crystal	space group	functional	result
K3RbAu2P2	Pm	SevenNet-l3i5 (machine-learned potential)	conventional cell volume (8 atoms) 240.8 Å³
sellaite (magnesium difluoride)	-	r²SCAN	unit cell volume 65.10 Å³; number of formula units Z 2
TaNbSiGe	Pmm2	r²SCAN-L	unit cell volume 66.27 Å³; number of formula units Z 1
TiCu4Al	Cmmm	PBEsol	volume of the unit cell (12 atoms) 151.3 Å³
Cu2TiO4	Imma	r²SCAN+U	unit cell volume 294.6 Å³; number of atoms in the cell 28
cassiterite (stannic oxide)	-	r²SCAN	volume of the unit cell (6 atoms) 72.87 Å³
hexagonal chromium disilicide	-	LDA	unit-cell volume 103.1 Å³; number of formula units Z 3
MgGaAlSe4	I-4, no. 82	SevenNet-0 (machine-learned potential)	unit cell volume (14 atoms) 365.8 Å³
In2AlGaTeSe3	Cm, no. 8	LDA	volume of the unit cell 415.5 Å³; number of formula units Z 2; volume per atom 25.97 Å³
C5H7Cl3N2O	P21/c, no. 14	r²SCAN+rVV10	cell volume V (Z = 4) 848.2 Å³
full-Heusler Ni2HfSn	Fm-3m, no. 225	revPBE	cell volume 253.0 Å³; number of atoms in the cell 16; volume per atom 15.81 Å³
YAlGe	P-62m, no. 189	PET-OMat-S (machine-learned potential)	unit cell volume 185.7 Å³; number of formula units Z 3
Cd4BeS5	I-4, no. 82	r²SCAN	cell volume (Z = 2) 453.0 Å³
NaGaGe	P63/mmc, no. 194	SevenNet-l3i5 (machine-learned potential)	unit cell volume (Z = 2) 146.4 Å³
VTaC2	R-3m, no. 166	r²SCAN	unit cell volume (hexagonal axes, 12 atoms) 120.9 Å³
RuAl5	Pmmm, no. 47	PBEsol	unit cell volume (6 atoms) 89.51 Å³
Ga2NP	Amm2, no. 38	r²SCAN+D3(BJ)	unit cell volume (Z = 6) 432.2 Å³
BeZnSe2	P-4m2	r²SCAN+D3(BJ)	conventional cell volume (Z = 1) 78.15 Å³
LiBiTi2O6	R3, no. 146	HSE06	unit cell volume (hexagonal axes, Z = 3) 342.6 Å³; volume per atom 11.42 Å³
Sr2BiO4	Pbam, no. 55	r²SCAN	cell volume 226.8 Å³; number of atoms in the cell 14
LiGeN	P63mc, no. 186	SevenNet-l3i5 (machine-learned potential)	conventional cell volume 74.48 Å³; number of atoms in the cell 6
rock-salt nickel monoxide	-	PBEsol	volume of the conventional unit cell 68.97 Å³; number of atoms in the cell 8
Ba29MoO32	Cmmm, no. 65	r²SCAN	conventional cell volume (Z = 2) 2650 Å³
Ti4CdSiC2	P-6m2	r²SCAN+SOC	unit cell volume 111.0 Å³; number of atoms in the cell 8